formula; space group; case; theory; Sn isomer shift δ (vs. CaSnO3 or SnO2) [mm/s]; Mössbauer quadrupole splitting of tin [mm/s]; Vzz at the Sn nucleus [×10²¹ V/m²]; asymmetry parameter of the electric field gradient at Sn
SnCoBa; P4/nmm, #129; tin-119 Mössbauer spectra; r²SCAN+rVV10; 1.81; -0.23; 2.58; 0.59
SnScCuTe3; P2_1/m, #11; tin-119 Mössbauer spectra; r²SCAN+rVV10; 3.73; 0.43; -5.04; 0.42
Sn2Sr3Ge2; Immm, #71; tin-119 Mössbauer spectra; r²SCAN; 2.03; 1.58; -19.0; 0.17
Ba4BiSn3O12; Im-3m; 119Sn Mössbauer spectrum; r²SCAN; 0.27; 0.39; -4.71; 0.00
Mg2PdSn; Pmmn; 119Sn Mössbauer spectrum; r²SCAN; 1.94; -0.45; 5.29; 0.32
Sn2Pd2Mg2Sr; R-3m, #166; tin-119 Mössbauer spectra; r²SCAN; 1.89; 0.40; -4.87; 0.00
SnCuTb3Se7; P6_3, #173; tin-119 Mössbauer spectra; r²SCAN; 1.65; 0.17; -2.01; 0.00
Sn2Sc2Ba2O; I4/mmm, #139; tin-119 Mössbauer spectra; r²SCAN; 1.86; -0.10; 1.17; 0.00
SnCa4P; P4/mmm, #123; tin-119 Mössbauer spectra; r²SCAN; 1.75; -0.21; 2.55; 0.00
SnSiS3; P2_1/c, #14; tin-119 Mössbauer spectra; r²SCAN+rVV10; 3.67; 1.14; -13.8; 0.06
SnLa4Si3; Cm, #8; tin-119 Mössbauer spectra; r²SCAN; 1.94; 1.42; -16.1; 0.61
Sn2PaIn3Te6; C2/m, #12; tin-119 Mössbauer spectra; r²SCAN+rVV10; 3.62; 0.18; -2.14; 0.40